When NbW₂CN₂ in #156 is calculated with PET-OMat-S (machine-learned potential), the unit cell volume is 153.2 Å³ and the number of formula units Z is 2.
When Fe3C-type Pd₃Si is calculated with PBE, the unit cell volume (16 atoms) is 237.8 Å³.
When Pt₄Zn₃Al in #139 is calculated with r²SCAN+rVV10, the unit-cell volume is 224.8 Å³ and the number of formula units Z is 2.
When NaTlIn₂Cl₄ in #10 is calculated with vdW-DF2, the volume of the unit cell is 266.1 Å³, the number of atoms in the cell is 8 and the volume per atom is 33.27 Å³.
When Ba2AuP in Fd-3m is calculated with r2SCAN, the cell volume V is 2353 Å³ and the number of atoms in the cell is 64.
We ran PBEsol on BaSn₅ in #191 and found that its unit cell volume (6 atoms) is 173.8 Å³ and its volume per atom is 28.96 Å³.
When Pb₂HfTiO₆ in #123 is calculated with PBEsol, the unit cell volume is 129.3 Å³ and the number of formula units Z is 1.
When In₂ScAlO₄ in #164 is calculated with PBE, the cell volume is 107.7 Å³ and the number of formula units Z is 1.